Calculations on Mo₃B₄ (Immm) with anisotropic Eliashberg theory in r2SCAN yield a Tc (anisotropic Eliashberg, r2SCAN, any SOC correction included) of 13.0 K.